DFT results

Within PBEsol+D3, the (110) face of double perovskite NaBa2O6I (8.8 Å film) is found to have a valence band maximum below the vacuum level of 5.3 eV.

Ni(O2)2F2 [Pca21] was studied in r2SCAN+rVV10, where its compression modulus equals 16 GPa.

Within mBEEF, HfTi2VN4 [P3m1] is found to have a volume of 10 Å3/atom.

Within N12, a 2D sheet of Ge6 Sn1 Te8 [R-3, no. 148] (2 layers) is found to have a valence band maximum below the vacuum level of 4.7 eV.